Calculated properties

PET-OMat-S (machine-learned potential) run on In2NiAg (space group P3m1, No. 156) finished: cell volume V (4 atoms) = 78.57 Å³
GFN1-xTB (tight binding) run on AlGa2P3 (space group Cm, No. 8) finished: cell volume V (24 atoms) = 530.6 Å³
r²SCAN+rVV10 run on PdCuTe3 (space group P21/m, No. 11) finished: cell volume V (80 atoms) = 1926 Å³, volume per atom = 24.08 Å³
r²SCAN+rVV10 run on K2PbBeBr6 (space group R3) finished: cell volume V (hexagonal axes) = 1069 Å³, number of formula units Z = 3, volume per atom = 35.63 Å³
LDA run on BiSbSe3 (space group Immm, No. 71) finished: cell volume V = 526.1 Å³, number of formula units Z = 4
HSE06+D3 run on GeSiSe3 (space group C2/m, No. 12) finished: cell volume V = 475.0 Å³, number of atoms in the cell = 20
LDA run on TiGe (space group F-43m, No. 216) finished: cell volume V = 184.3 Å³, number of formula units Z = 4
GGA-PBEsol run on A15 Nb3Sn (space group Pm-3n) finished: cell volume V = 145.2 Å³, number of formula units Z = 2
r²SCAN+rVV10 run on Sc4Se3STe2 (space group Cm, No. 8) finished: cell volume V = 502.8 Å³, number of formula units Z = 2
r²SCAN run on AlNi4Fe (space group C2/m, No. 12) finished: cell volume V = 133.7 Å³, number of formula units Z = 2
GGA-PBE run on Ga3SmK3B12S12I (space group P6322, No. 182) finished: cell volume V = 1381 Å³, number of formula units Z = 2
r²SCAN run on CsCl-type TlLa (space group Pm-3m, No. 221) finished: cell volume V = 62.92 Å³, number of formula units Z = 1
MS-B86bl run on Sr4SbPBr2 (space group I-4m2) finished: cell volume V (16 atoms) = 575.6 Å³
r²SCAN run on Fe2YAsP (space group Fmm2, No. 42) finished: cell volume V = 292.5 Å³, number of formula units Z = 4, volume per atom = 14.63 Å³
r²SCAN+rVV10 run on AlMgPO (space group Pca21, No. 29) finished: cell volume V = 249.9 Å³, number of atoms in the cell = 16
HSE run on SrZn2O3 (space group Cmc21) finished: cell volume V (24 atoms) = 342.7 Å³